Computed values

With GGA-PBEsol, we obtain for BaCoRhP2 (I-4m2) a unit cell volume of 181.3 Å³ and a number of formula units Z of 2. Calculations on MoWZr2S8 (P3m1) with rVV10 yield a unit cell volume of 247.6 Å³ and a number of formula units Z of 1. With r2SCAN+U, we obtain for Mn5O4F2 (P-4m2) a unit cell volume (11 atoms) of 144.9 Å³. With MACE-MPA-0 (machine-learned potential), we obtain for Hf2ZrSnO8 (Pmm2) a unit cell volume (Z = 1) of 138.1 Å³. Calculations on Sr2HfBiO6 (P21/c) with r²SCAN yield a unit cell volume of 291.8 Å³ and a number of formula units Z of 2. With optB86b-vdW, we obtain for Bi2Ge2S5 (P-3m1) a unit cell volume (9 atoms) of 209.9 Å³. With EAM (force field), we obtain for Au3Ag (P-6m2) a unit cell volume of 67.86 Å³ and a number of atoms in the cell of 4. With PET-OMAD-S (machine-learned potential), we obtain for VMoC2 (R-3m) a unit cell volume (hexagonal axes) of 113.6 Å³ and a number of atoms in the cell of 12. Calculations on ZnSb2 (Pna21) with DFT-LDA yield a unit cell volume (12 atoms) of 357.8 Å³. Calculations on SnSiGe2O8 (P2/m) with rigid-ion Morse (force field) yield a unit cell volume of 116.8 Å³, a number of formula units Z of 1 and a volume per atom of 9.730 Å³. With WC, we obtain for MoRh2 (Immm) a unit cell volume (6 atoms) of 85.13 Å³. Calculations on Sn (Pa-3) with GGA-PBEsol yield a unit cell volume of 215.3 Å³, a number of atoms in the cell of 8 and a volume per atom of 26.91 Å³. With MACE-MPA-0 (machine-learned potential), we obtain for MgCN2 (P63/mmc) a unit cell volume (8 atoms) of 91.94 Å³. Calculations on Ti3B2O (C2/c) with GGA-PBEsol yield a unit cell volume of 251.9 Å³ and a number of atoms in the cell of 24. With SevenNet-0 (machine-learned potential), we obtain for LiSbHf2O6 (I-42m) a unit cell volume (20 atoms) of 261.3 Å³ and a volume per atom of 13.07 Å³. With r²SCAN, we obtain for Sc4SbS3 (P63/mmc) a unit cell volume of 309.8 Å³ and a number of formula units Z of 2.